Simulation summary

r²SCAN predicts that Ca5MgNi4 [C2/m, No. 12] has a colour parameter L* of 76, a CIELAB red-green coordinate a* of 3, a CIELAB b* of -1 and a chroma C* of 3.

r²SCAN predicts that La2Zn [C2/m, No. 12] has a colour parameter L* of 88, a CIELAB red-green coordinate a* of -3, a CIELAB b* of 1 and a chroma C* of 3.

r²SCAN gives MgHfZn17 [R3m, No. 160] a colour parameter L* of 85, a CIELAB red-green coordinate a* of -1, a CIELAB b* of -2 and a chroma C* of 2.

r²SCAN gives Sr3Au2Al7 [R-3m, No. 166] a colour parameter L* of 81, a CIELAB red-green coordinate a* of 1, a CIELAB b* of 3 and a chroma C* of 3.

r²SCAN gives YbNiGe2 [Immm, No. 71] a colour parameter L* of 75, a CIELAB red-green coordinate a* of 2, a CIELAB b* of 4 and a chroma C* of 5.

r²SCAN gives Sc6Pt13In4 [Im-3m] a colour parameter L* of 78, a CIELAB red-green coordinate a* of -2, a CIELAB b* of -2 and a chroma C* of 3.

r²SCAN gives Mg3Al8 [C2/m] a colour parameter L* of 95, a CIELAB red-green coordinate a* of -1, a CIELAB b* of -1 and a chroma C* of 1.

r²SCAN gives rhombohedral B13C2 a colour parameter L* of 39, a CIELAB red-green coordinate a* of 14, a CIELAB b* of -8 and a chroma C* of 16.

r²SCAN gives ordered Mg0.5Zn0.5Pd [P4/mmm, No. 123] a colour parameter L* of 82, a CIELAB red-green coordinate a* of 2, a CIELAB b* of 6 and a chroma C* of 6.

r²SCAN predicts that Sr2Rh2ZnGa [Ibam, No. 72] has a colour parameter L* of 81, a CIELAB red-green coordinate a* of 2, a CIELAB b* of 0.00 and a chroma C* of 2.

r²SCAN predicts that Sr2CuNiN2 [Pmmm, No. 47] has a colour parameter L* of 58, a CIELAB red-green coordinate a* of -1, a CIELAB b* of 0.00 and a chroma C* of 1.

r²SCAN gives Hf2MoAl [P4/mmm, No. 123] a colour parameter L* of 75, a CIELAB red-green coordinate a* of -1, a CIELAB b* of -5 and a chroma C* of 5.

r²SCAN gives Ba2MgAu4Sn3 [P-4m2] a colour parameter L* of 80, a CIELAB red-green coordinate a* of -3, a CIELAB b* of 6 and a chroma C* of 6.

r²SCAN predicts that UCoGe [P63/mmc] has a colour parameter L* of 79, a CIELAB red-green coordinate a* of 0.00, a CIELAB b* of 3 and a chroma C* of 3.

r²SCAN predicts that K3Os2P3 [P21/m, No. 11] has a colour parameter L* of 58, a CIELAB red-green coordinate a* of 2, a CIELAB b* of -2 and a chroma C* of 2.

r²SCAN gives Sc3GeTe2 [C2/c] a colour parameter L* of 69, a CIELAB red-green coordinate a* of -1, a CIELAB b* of 0.00 and a chroma C* of 1.